Calculations on Co on Mg's site in wolframite-type MgMoO4 [P2/c] with DD-RSH-CAM (remark: further charges may be stable) yield a (3+/1+) thermodynamic transition level above the valence band edge of 0.55 eV, a (3+/1+) thermodynamic transition level below the conduction band edge of 4.50 eV, a (1+/0) thermodynamic transition level above the valence band edge of 2.11 eV and a (1+/0) thermodynamic transition level below the conduction band edge of 2.94 eV.
With HSE06, we obtain for the selenium vacancy (V_Se) in monoclinic HgCd2Se3 [Cc, No. 9] (site 4a at 0.37 0.42 0.12) (remark: further charges may be stable) a (2+/1+) thermodynamic transition level above the valence band edge of 0.91 eV, a (2+/1+) thermodynamic transition level below the conduction band edge of 0.02 eV, a (1+/0) thermodynamic transition level above the valence band edge of 0.94 eV and a (1+/0) thermodynamic transition level below the conduction band edge of 0.00 eV.
With HSE06, we obtain for the fluorine vacancy (V_F) in monoclinic silver(I) fluorosulfate [P2_1, No. 4] (site 2a at 0.24 0.76 0.62) a (1+/0) thermodynamic transition level above the valence band edge of 1.74 eV, a (1+/0) thermodynamic transition level below the conduction band edge of 2.66 eV, a (0/1-) thermodynamic transition level above the valence band edge of 1.76 eV and a (0/1-) thermodynamic transition level below the conduction band edge of 2.63 eV.
Calculations on a zirconium dopant on a scandium site (Zr_Sc) in monoclinic Sc2Se2S [C2/m, No. 12] (site 4g at 0 0.34 0) with HSE06 yield a (1+/0) thermodynamic transition level above the valence band edge of 1.52 eV and a (1+/0) thermodynamic transition level below the conduction band edge of 0.01 eV.